Compound	Symmetry	Theory	Remark	Result
ordered Cd₀.₂Zn₀.₈Se	I-4m2, no. 119	r2SCAN+SOC	-	undoped thermopower at 900 K with ∇T along a -613 μV/K; undoped c-axis Seebeck coefficient at 900 K -725 μV/K
TaP	I41md	HSE06+SOC	-	intrinsic Seebeck coefficient at room temperature -1 μV/K; intrinsic Seebeck coefficient at 600 K -11 μV/K; intrinsic Seebeck coefficient at 900 K -19 μV/K
Li₂BaMg₂Ge₂	R-3m, no. 166	HSE06+SOC	-	undoped thermopower at room temperature with ∇T along a -14 μV/K; undoped thermopower at 600 K with ∇T along a -1 μV/K; undoped thermopower at 900 K with ∇T along a 4 μV/K; undoped c-axis Seebeck coefficient at room temperature -134 μV/K; undoped c-axis Seebeck coefficient at 600 K -144 μV/K; undoped c-axis Seebeck coefficient at 900 K -146 μV/K
Cu2ZrSe3	C2/m	r2SCAN+SOC	The undoped crystal's own electrons and holes change the coefficient by 10 μV/K or more up to 10¹⁸ per cm³ at 600 K and up to 10¹⁹ at 900 K, and the second set's often at heavier doping and lower temperature too. Those values, of which some even have their sign reversed, hang on the gap, and on giving electrons and holes the same relaxation time. r2SCAN usually makes a gap too narrow	Seebeck coefficient S of the undoped material in its most conductive direction at room temperature 66 μV/K; Seebeck coefficient S of the undoped material in its most conductive direction at 600 K -112 μV/K; Seebeck coefficient S of the undoped material in its most conductive direction at 900 K -129 μV/K; intrinsic thermopower along the second most conductive direction at room temperature -166 μV/K; intrinsic thermopower along the second most conductive direction at 600 K -170 μV/K; intrinsic thermopower along the second most conductive direction at 900 K -126 μV/K
HgCdOSe	Pca2₁, no. 29	r2SCAN+SOC	The undoped crystal's own electrons and holes change the coefficient by 10 μV/K or more up to 10²⁰ per cm³ at 300 K, up to 10²¹ at 600 K and up to 10²¹ at 900 K, and the second set's often at heavier doping and lower temperature too. Those values, of which some even have their sign reversed, hang on the overlap, and on giving electrons and holes the same relaxation time. r2SCAN can close a real gap. HSE06 gives these bands a gap of 0.16 eV	undoped c-axis Seebeck coefficient at room temperature -34 μV/K; undoped c-axis Seebeck coefficient at 600 K -40 μV/K; undoped c-axis Seebeck coefficient at 900 K -43 μV/K
LaMgCuP₂	P3m1, no. 156	r2SCAN+SOC	The undoped crystal's own electrons and holes change the coefficient by 10 μV/K or more up to 10¹⁸ per cm³ at 600 K and up to 10¹⁹ at 900 K, and the second set's often at heavier doping and lower temperature too. Those values hang on the gap, and on giving electrons and holes the same relaxation time. r2SCAN usually makes a gap too narrow. HSE06 gives these bands a gap of 1.03 eV	undoped thermopower at 600 K with ∇T along a 4 μV/K; undoped thermopower at 900 K with ∇T along a -29 μV/K; undoped c-axis Seebeck coefficient at 600 K -49 μV/K; undoped c-axis Seebeck coefficient at 900 K 38 μV/K
Ba₅Ti₂N₆	P-1, no. 2	r2SCAN+SOC	-	intrinsic Seebeck coefficient at 900 K -750 μV/K
ZnRh₂Se₄	Fd-3m, no. 227	r2SCAN+SOC	The undoped crystal's own electrons and holes change the coefficient by 10 μV/K or more up to 10¹⁹ per cm³ at 600 K and up to 10²⁰ at 900 K, and the second set's often at heavier doping and lower temperature too. Those values, of which some even have their sign reversed, hang on the gap, and on giving electrons and holes the same relaxation time. r2SCAN usually makes a gap too narrow. HSE06 gives these bands a gap of 1.17 eV	intrinsic Seebeck coefficient at room temperature -736 μV/K; intrinsic Seebeck coefficient at 600 K -421 μV/K; intrinsic Seebeck coefficient at 900 K -327 μV/K
AgAsSe₂	R-3m, no. 166	r2SCAN+SOC	The undoped crystal's own electrons and holes change the coefficient by 10 μV/K or more up to 10¹⁹ per cm³ at 300 K, up to 10²⁰ at 600 K and up to 10²⁰ at 900 K, and the second set's often at heavier doping and lower temperature too. Those values, of which some even have their sign reversed, hang on the gap, and on giving electrons and holes the same relaxation time. r2SCAN usually makes a gap too narrow. HSE06 gives these bands a gap of 0.36 eV	undoped thermopower at room temperature with ∇T along a -45 μV/K; undoped thermopower at 600 K with ∇T along a -22 μV/K; undoped thermopower at 900 K with ∇T along a -21 μV/K; undoped c-axis Seebeck coefficient at room temperature -19 μV/K; undoped c-axis Seebeck coefficient at 600 K -13 μV/K; undoped c-axis Seebeck coefficient at 900 K -20 μV/K
YSbS₃	P2₁/m, no. 11	r2SCAN+SOC	The undoped crystal's own electrons and holes change the coefficient by 10 μV/K or more up to 10¹⁸ per cm³ at 900 K, and the second set's often at heavier doping and lower temperature too. Those values hang on the gap, and on giving electrons and holes the same relaxation time. r2SCAN usually makes a gap too narrow. HSE06 gives these bands a gap of 1.36 eV	Seebeck coefficient S of the undoped material in its most conductive direction at 600 K -397 μV/K; Seebeck coefficient S of the undoped material in its most conductive direction at 900 K -251 μV/K; intrinsic thermopower along the second most conductive direction at 600 K 779 μV/K; intrinsic thermopower along the second most conductive direction at 900 K 468 μV/K; zero-doping Seebeck coefficient at 600 K in the third most conductive principal direction 273 μV/K; zero-doping Seebeck coefficient at 900 K in the third most conductive principal direction 222 μV/K
Ru₂ZrSi	Fm-3m, no. 225	HSE06+SOC	-	intrinsic Seebeck coefficient at 600 K 430 μV/K; intrinsic Seebeck coefficient at 900 K 297 μV/K
Ag2PdO2	Immm	r2SCAN+SOC	The undoped crystal's own electrons and holes change the coefficient by 10 μV/K or more up to 10¹⁸ per cm³ at 300 K, up to 10²⁰ at 600 K and up to 10²⁰ at 900 K, and the second set's often at heavier doping and lower temperature too. Those values, of which some even have their sign reversed, hang on the gap, and on giving electrons and holes the same relaxation time. r2SCAN usually makes a gap too narrow. HSE06 gives these bands a gap of 1.10 eV	intrinsic Seebeck coefficient at room temperature -13 μV/K; intrinsic Seebeck coefficient at 600 K -50 μV/K; intrinsic Seebeck coefficient at 900 K -65 μV/K